Calculated properties

Y2In3Al3 (Pmmm, No. 47) was studied in MACE-MPA-0 (machine-learned potential), where its ΔEf equals -0.38 eV per atom. Within BLYP, KCu4AsS4 (P21) (remark: it relaxed far from the starting structure) is found to have a ΔEf of -0.43 eV per atom.